Simulation summary

PBEsol+DMFT predicts that MoIr (space group Cmmm) has an electronic specific heat coefficient of 4.404 mJ/(mol K²).